DFT results

La3Al2Sn4 [C2/m, monoclinic]; DFT (r2SCAN); R(450 nm): 50 %; R(550 nm): 51 %; R(633 nm): 54 %; R(650 nm): 54 %
NbNi6Cu5 [P2/m, monoclinic]; DFT (r2SCAN); R(450 nm): 58 %; R(550 nm): 65 %; R(633 nm): 67 %; R(650 nm): 68 %
Sr2Cu3 [Cmcm, orthorhombic]; DFT (r2SCAN); R(450 nm): 48 %; R(550 nm): 57 %; R(633 nm): 57 %; R(650 nm): 57 %
Ti3Cu [P4/mmm, tetragonal]; DFT (r2SCAN); R(450 nm): 55 %; R(550 nm): 53 %; R(633 nm): 65 %; R(650 nm): 67 %
YRhSi [P21/c, monoclinic]; DFT (r2SCAN); R(450 nm): 48 %; R(550 nm): 47 %; R(633 nm): 49 %; R(650 nm): 49 %
Ta5Al4 [P63/mcm, hexagonal]; DFT (r2SCAN); R(450 nm): 47 %; R(550 nm): 51 %; R(633 nm): 52 %; R(650 nm): 53 %
ZrAgB [P-3m1, trigonal]; DFT (r2SCAN); R(450 nm): 47 %; R(550 nm): 50 %; R(633 nm): 62 %; R(650 nm): 64 %
La3Mg3IrPd2 [P-62m, hexagonal]; DFT (r2SCAN); R(450 nm): 46 %; R(550 nm): 47 %; R(633 nm): 61 %; R(650 nm): 63 %
MgRh3Sn2 [Cmmm, orthorhombic]; DFT (r2SCAN); R(450 nm): 48 %; R(550 nm): 48 %; R(633 nm): 49 %; R(650 nm): 49 %
Ba3Ag2Zn2 [Immm, orthorhombic]; DFT (r2SCAN); R(450 nm): 56 %; R(550 nm): 66 %; R(633 nm): 65 %; R(650 nm): 67 %
Ti4InGaN2 [P-6m2, hexagonal]; DFT (r2SCAN); R(450 nm): 51 %; R(550 nm): 55 %; R(633 nm): 53 %; R(650 nm): 53 %
ZrRh2Si2 [I4/mmm]; DFT (r2SCAN); R(450 nm): 44 %; R(550 nm): 55 %; R(633 nm): 57 %; R(650 nm): 58 %